First-principles data

| formula | symmetry | system | method | mean atomic volume [Å3/atom] |
|---|---|---|---|---|
| trigonal Al3P2As | P3m1 | at p = 1 GPa | DFT-r2SCAN | 21.0 |
| orthorhombic NbW4Mo2 | Fmm2 | - | PET-OMAD-S (machine-learned potential) | 15.8 |
| tetragonal Ta2V | I4/mmm | - | DFT-HSE06 | 16.5 |
| tetragonal CeRhPO | P4/nmm | - | DFT-r2SCAN | 16.1 |
| AuAlS2 | Pccm | - | rev-vdW-DF2 | 22.3 |
| Ti4AuInN2 | P-6m2 | - | optB88-vdW | 14.0 |
| tetragonal ordered Cs0.25K0.25Na0.5MgP | I4mm | - | PET-OMAD-S (machine-learned potential) | 24.8 |
| hexagonal Ni3In2Ge | P6/mmm | (11-20) plane strained biaxially by -1.6% | DFT-r2SCAN | 15.8 |